Calculated properties

With r2SCAN meta-GGA, we obtain for Sn$_{5}$InMg$_{6}$ (Immm) an energy above hull of 104 meV/atom, a cohesive energy of 2.50 eV/atom, a states at Fermi level of 0.32 per eV per atom, an unenhanced Sommerfeld coefficient of 9.1 mJ/(mol K²), a density of 5.06 g/cm³ and a formation energy with spin-orbit coupling of -0.090 eV/atom. With r2SCAN meta-GGA, we obtain for Pd$_{15}$MnMg$_{4}$ (P4/mmm) an energy above hull of 7 meV/atom, a cohesive energy of 4.02 eV/atom, a states at Fermi level of 0.89 per eV per atom, an unenhanced Sommerfeld coefficient of 41.8 mJ/(mol K²) and a density of 9.60 g/cm³. With r2SCAN meta-GGA, we obtain for FeLa$_{15}$Ge$_{9}$ (P6$_{3}$mc) an energy above hull of 92 meV/atom, a cohesive energy of 4.67 eV/atom, a states at Fermi level of 0.66 per eV per atom, an unenhanced Sommerfeld coefficient of 38.8 mJ/(mol K²) and a density of 6.22 g/cm³. Calculations on Zn$_{5}$Pt$_{6}$Pd (Immm) with r2SCAN meta-GGA yield an energy above hull of 0.0 meV/atom, a cohesive energy of 4.34 eV/atom, a states at Fermi level of 0.33 per eV per atom, an unenhanced Sommerfeld coefficient of 9.4 mJ/(mol K²), a density of 15.48 g/cm³ and a formation energy with spin-orbit coupling of -0.518 eV/atom. Calculations on Mg3Hg (R32) with r2SCAN meta-GGA yield an energy above hull of 39 meV/atom, a cohesive energy of 1.54 eV/atom, a states at Fermi level of 0.37 per eV per atom, an unenhanced Sommerfeld coefficient of 3.48 mJ/(mol K²), a density of 5.26 g/cm³ and a formation energy with spin-orbit coupling of -0.175 eV/atom. In the lab, Mg3Hg (phase not stated) shows a formation enthalpy of -84.5 kJ/mol (298 K, Knudsen effusion mass spectrometry). With r2SCAN meta-GGA, we obtain for RhCoLa$_{6}$ (R$\bar{3}$) an energy above hull of 75 meV/atom, a cohesive energy of 4.41 eV/atom, a states at Fermi level of 0.93 per eV per atom, an unenhanced Sommerfeld coefficient of 17.60 mJ/(mol K²) and a density of 6.09 g/cm³. With r2SCAN+rVV10, we obtain for MnBa$_{2}$S$_{4}$ (Pnma) an energy above hull of 61 meV/atom, a cohesive energy of 4.61 eV/atom, a states at Fermi level of 0.25 per eV per atom, an unenhanced Sommerfeld coefficient of 4.06 mJ/(mol K²) and a density of 4.25 g/cm³. With r2SCAN meta-GGA, we obtain for Zr2Rh2Ga (Immm) an energy above hull of 73 meV/atom, a cohesive energy of 5.84 eV/atom, a states at Fermi level of 0.77 per eV per atom, an unenhanced Sommerfeld coefficient of 9.05 mJ/(mol K²) and a density of 8.58 g/cm³. With r2SCAN meta-GGA, we obtain for Ga$_{2}$Zn$_{2}$Au$_{2}$Ca (R$\bar{3}$m) an energy above hull of 53 meV/atom, a cohesive energy of 2.92 eV/atom, a states at Fermi level of 0.31 per eV per atom, an unenhanced Sommerfeld coefficient of 5.11 mJ/(mol K²), a density of 8.69 g/cm³ and a formation energy with spin-orbit coupling of -0.432 eV/atom. Calculations on Ti$_{6}$RhS$_{12}$ (C2/m) with r2SCAN meta-GGA yield an energy above hull of 1 meV/atom, a cohesive energy of 5.08 eV/atom, a states at Fermi level of 0.29 per eV per atom, an unenhanced Sommerfeld coefficient of 13.1 mJ/(mol K²) and a density of 3.71 g/cm³. Calculations on Mn$_{12}$Tb$_{2}$P$_{7}$ (P$\bar{6}$) with r2SCAN meta-GGA yield an energy above hull of 0.0 meV/atom, a states at Fermi level of 0.53 per eV per atom, an unenhanced Sommerfeld coefficient of 26.0 mJ/(mol K²), a density of 6.67 g/cm³ and a net moment without 4f moments of 0.00 μB per formula unit. Calculations on Sc2RuAuC (P4/mmm) with r2SCAN meta-GGA yield an energy above hull of 39 meV/atom, a cohesive energy of 5.73 eV/atom, a states at Fermi level of 0.58 per eV per atom, an unenhanced Sommerfeld coefficient of 6.85 mJ/(mol K²), a density of 8.32 g/cm³ and a formation energy with spin-orbit coupling of -0.661 eV/atom. Calculations on Al$_{8}$Cu$_{3}$Y$_{3}$ (Immm) with r2SCAN meta-GGA yield an energy above hull of 62 meV/atom, a cohesive energy of 4.21 eV/atom, a states at Fermi level of 0.38 per eV per atom, an unenhanced Sommerfeld coefficient of 12.5 mJ/(mol K²) and a density of 4.42 g/cm³. With r2SCAN+rVV10, we obtain for LaYSb (I4/mmm) an energy above hull of 23 meV/atom, a cohesive energy of 4.81 eV/atom, a states at Fermi level of 0.76 per eV per atom, an unenhanced Sommerfeld coefficient of 5.37 mJ/(mol K²), a density of 6.61 g/cm³ and a formation energy with spin-orbit coupling of -1.018 eV/atom. With r2SCAN meta-GGA, we obtain for aluminum (Al) (Pm$\bar{3}$n) an energy above hull of 93 meV/atom, a cohesive energy of 3.50 eV/atom, a states at Fermi level of 0.41 per eV per atom, an unenhanced Sommerfeld coefficient of 0.96 mJ/(mol K²) and a density of 2.75 g/cm³. Experimentally, Al (Fm-3m) has a cohesive energy of 329.7 kJ/mol (atomisation enthalpy at 298 K). Experimentally, Al (fcc, Fm-3m) has a Sommerfeld coefficient of 1.36 mJ/(mol K²) and a density of 2.702 g/cm³ (293 K). With r2SCAN meta-GGA, we obtain for Ti$_{3}$C$_{2}$O (C2/m) an energy above hull of 0.0 meV/atom, a cohesive energy of 7.02 eV/atom, a states at Fermi level of 0.36 per eV per atom, an unenhanced Sommerfeld coefficient of 5.10 mJ/(mol K²) and a density of 5.07 g/cm³.